Calculated properties

Q: What does r2SCAN+rVV10 give for rhombohedral Bi<sub>2</sub>Te<sub>2</sub>Se(0001) covered by orthorhombic ScSi(001)?
A: The minimum interfacial distance is 2.94 Å.

Q: What does DFT (PBEsol) give for ordered PbS<sub>0.375</sub>Se<sub>0.5</sub>Te<sub>0.125</sub> (R3m, No. 160)?
A: The G<sub>VRH</sub> is 30.54 GPa, the Young's modulus (Voigt–Reuss–Hill average) is 77.23 GPa, the C<sub>11</sub> is 93.71 GPa, the C<sub>12</sub> is 28.24 GPa and the C<sub>13</sub> is 42.60 GPa.

Task: estimate the DFT (r2SCAN) result for Zr4InAlC2 (P-6m2).
Answer: average Bader volume per Zr atom 14.6 Å³, average Bader volume per In atom 29.1 Å³, average Bader volume per Al atom 26.3 Å³ and average Bader volume per C atom 14.8 Å³

Q: What does r2SCAN+U give for RhCoNiO<sub>4</sub> (P4<sub>1</sub>22, No. 91) (at 600 K)?
A: The lattice thermal conductivity along the a axis is 8.3 W/(m·K), the lattice thermal conductivity along [010] is 8.3 W/(m·K) and the κ<sub>L</sub>,c is 7.9 W/(m·K).